DFT results

PtBr$_2$ in Pnnm
functional: r2SCAN
cell volume (Z = 2): 173.0 Å³

LaMnO$_3$ in Imma
functional: r2SCAN
cell volume (20 atoms): 239.6 Å³

NaHgPS4 in I-4
functional: LDA
cell volume: 350.9 Å³
number of atoms in the cell: 14
volume per atom: 25.07 Å³

Zr$_3$TaSi$_2$ in Fmm2
functional: r2SCAN
cell volume: 440.4 Å³
number of atoms in the cell: 24